DFT results

formula	symmetry	functional	result
Hf4AuZn	Cmmm	HSE06	unit-cell volume (12 atoms) 243.1 Å³
Cs3SrF5	Amm2	r2SCAN	unit-cell volume 456.5 Å³; number of atoms in the cell 18
CdSiBr6	R-3	BEEF-vdW	unit-cell volume (hexagonal axes, 24 atoms) 699.6 Å³
Si2BP	P-4m2	r2SCAN	unit-cell volume 61.00 Å³; number of atoms in the cell 4
Sc2InAlN4	C2/m	PET-OMat-S (machine-learned potential)	unit-cell volume (16 atoms) 178.4 Å³
scandium orthoaluminate (ScAlO3)	P63/mmc	MACE-MPA-0+D3(BJ) (machine-learned potential)	unit-cell volume (10 atoms) 104.0 Å³; volume per atom 10.40 Å³
Ta5SeS	I4mm	r2SCAN+rVV10	unit-cell volume (Z = 2) 249.2 Å³
NiAs-type AlP	P63/mmc	HSE06	unit-cell volume 63.56 Å³; number of atoms in the cell 4